Calculated properties

Crystal	Space group	System	Method	Remark	Electron band mass [m₀]	experiment
trigonal CsPbYCl₆	P312, no. 149	-	r2SCAN+rVV10	-	3.30	-
hexagonal K₃LuSi₂O₇	P6₃/mmc, no. 194	-	DFT-r2SCAN	-	0.61	-
orthorhombic RbKC₂O₂	Cmcm, no. 63	ε_[010] = +1.5%, uniaxial	DFT (LDA)	-	0.64	-
monoclinic In₆TeS₂Se₃	Cm, no. 8	sheet, 1 layer thick	r2SCAN+D3(BJ)	-	0.22	-
CaB2Se4	I4/m	-	MS2	-	0.92	-
monoclinic Na₃ScSb₂S₆	C2/m, no. 12	-	DFT-r2SCAN	-	0.61	-
triclinic C₅H₁₃KN₂O₉P₂	P-1, no. 2	-	r2SCAN+rVV10	-	3.00	-
rhombohedral CsAg₂YCl₆	R3, no. 146	-	r2SCAN+rVV10	-	0.43	-
TiS2	R-3m	-	r2SCAN+rVV10	-	0.69	TiS2 (C6 (CdI2 type), P-3m1): electron mass = 1.5 m_e (9e+20 carriers per cm³, 298 K, n-type, slightly Ti-rich)
Pb4H6Cl10Si4	P-1	at 3 GPa	DFT (LDA)	-	0.62	-
monoclinic Tl₂PbHgBr₄	C2/m, no. 12	-	r2SCAN+rVV10	-	0.34	-
triclinic CsTa₂(P₃O₁₀)(PO₄)₂	P-1, no. 2	-	DFT-r2SCAN	-	2.10	-
rhombohedral LiBi(CO₃)₂	R-3, no. 148	-	DFT-r2SCAN	-	1.60	-
orthorhombic ordered Ga₀.₅Al₀.₅Sb	Pmn2₁, no. 31	-	DFT-PBEsol	-	0.14	-
C4H12I4N2	P-1	-	rVV10	doubtful	1.25	-
monoclinic K₂NiCr₂Se₆	C2/m, no. 12	-	DFT-r2SCAN	-	3.50	-